Simulation summary

HSE06 run on CaCu2S2 in P-3m1, S vacancy (remark: further charges may be stable) finished: trap level E_t − E_v (2+/0) = 0.45 eV, trap depth E_c − E_t (2+/0) = 1.97 eV, trap level E_t − E_v (0/−) = 2.33 eV, trap depth E_c − E_t (0/−) = 0.09 eV
HSE06 run on hexagonal La2O3 in P-3m1, Mo on La's site finished: trap level E_t − E_v (4+/3+) = 0.54 eV, trap depth E_c − E_t (4+/3+) = 4.74 eV, trap level E_t − E_v (3+/2+) = 2.32 eV, trap depth E_c − E_t (3+/2+) = 2.96 eV, trap level E_t − E_v (2+/+) = 3.14 eV, trap depth E_c − E_t (2+/+) = 2.13 eV
r2SCAN with HSE06 band edges run on triclinic Sc2S3 in P-1, #2, substitutional Al impurity at the Sc site (Al_Sc), crystallographic site 2i, (x, y, z) = (0.33, 0.84, 0.48) finished: trap level E_t − E_v (+/0) = 0.01 eV, trap depth E_c − E_t (+/0) = 2.23 eV
r2SCAN with HSE06 band edges run on tetragonal TiSn2O4 in P42/mbc, #135, substitutional Al impurity at the Ti site (Al_Ti) (remark: further charges may be stable) finished: trap level E_t − E_v (0/−) = 0.27 eV, trap depth E_c − E_t (0/−) = 1.69 eV
HSE06 run on monoclinic Nd(SO4)(OH) in P21/c, #14, substitutional Hf impurity at the Nd site (Hf_Nd) (remark: 4f levels left out) finished: trap level E_t − E_v (+/−) = 5.23 eV, trap depth E_c − E_t (+/−) = 2.15 eV
HSE06 run on monoclinic LiPrO2 in P21/c, #14, antisite Pr on the Li sublattice (Pr_Li) (remark: 4f levels left out) finished: trap level E_t − E_v (−/2−) = 4.87 eV
DD-RSH-CAM run on silver ditungstate in P-1, substitutional terbium impurity at the silver site, 2i position, fractional coordinates 0.22, 0.83, 0.54 (remark: further charges may be stable; 4f levels left out) finished: trap level E_t − E_v (2+/+) = 3.00 eV, trap depth E_c − E_t (2+/+) = 0.99 eV, trap level E_t − E_v (+/0) = 3.14 eV, trap depth E_c − E_t (+/0) = 0.84 eV
DD-RSH-CAM run on HT-clinoenstatite MgSiO3, Si self-interstitial (Si_i) (remark: further charges may be stable) finished: trap level E_t − E_v (4+/2+) = 4.20 eV, trap depth E_c − E_t (4+/2+) = 4.88 eV, trap level E_t − E_v (2+/0) = 6.08 eV, trap depth E_c − E_t (2+/0) = 3.00 eV
r2SCAN with HSE06 band edges run on HfZrO4 in P21, N on O's site, site 2a at 0.43 0.14 0.37 (remark: further charges may be stable) finished: trap level E_t − E_v (3+/2+) = 1.44 eV, trap depth E_c − E_t (3+/2+) = 4.27 eV
r2SCAN with HSE06 band edges run on trigonal BaAg2MgV2O8 in P-3, #147, antisite Ba on the Ag sublattice (Ba_Ag) (remark: further charges may be stable) finished: trap level E_t − E_v (+/0) = 3.54 eV, trap depth E_c − E_t (+/0) = 0.89 eV
r2SCAN with HSE06 band edges run on Ba3Te2O9 in P63/mmc, N on O's site, site 6h at 0.86 0.71 0.25 finished: trap level E_t − E_v (+/0) = 0.78 eV, trap depth E_c − E_t (+/0) = 3.71 eV, trap level E_t − E_v (0/−) = 2.29 eV, trap depth E_c − E_t (0/−) = 2.20 eV
r2SCAN+rVV10 with HSE06 band edges run on orthorhombic Sr2ZnP2 in Ibam, #72, P vacancy (V_P) (remark: further charges may be stable) finished: trap level E_t − E_v (2+/+) = 0.26 eV, trap depth E_c − E_t (2+/+) = 1.14 eV